Computed values

r2SCAN+rVV10 predicts that alpha-copper(II) hypophosphite has a cell volume V of 225.7 Å³ and a number of atoms in the cell of 22.
DFT (r2SCAN) predicts that AuNb4C2S (No. 187) has a cell volume V of 115.0 Å³ and a number of atoms in the cell of 8.
Stillinger-Weber (force field) predicts that Zn5S3Se2 (No. 160) has a cell volume (hexagonal axes) of 632.8 Å³ and a number of formula units Z of 3.
DFT (r2SCAN) gives Nb4Ba2O7 (No. 139) a conventional cell volume (Z = 2) of 410.5 Å³.
DFT (LDA) predicts that RbCs3OBr2 (No. 71) has a cell volume V (14 atoms) of 513.6 Å³.
WC predicts that Pb2SnSi3Ge6 (No. 157) has a cell volume V (12 atoms) of 307.3 Å³.
rigid-ion Morse (force field) predicts that Ruddlesden-Popper barium orthostannate has a unit-cell volume (Z = 2) of 229.0 Å³ and a volume per atom of 16.36 Å³.
hybrid DFT (HSE06) predicts that Lu5Li3O9 (No. 7) has a conventional cell volume (Z = 4) of 852.0 Å³ and a volume per atom of 12.53 Å³.
DFT (r2SCAN) gives GaZr4N4 (Cmcm) a unit cell volume of 934.6 Å³ and a number of atoms in the cell of 72.
PET-OMat-S (machine-learned potential) gives CuNi3 (No. 12) a unit cell volume of 87.77 Å³ and a number of formula units Z of 2.
DFT (r2SCAN) gives Ba2Au6SiGe (P4mm) a unit cell volume of 231.8 Å³ and a number of formula units Z of 1.
DFT (PBE) gives ZrSr2O4 (No. 55) a conventional cell volume of 214.6 Å³ and a number of atoms in the cell of 14.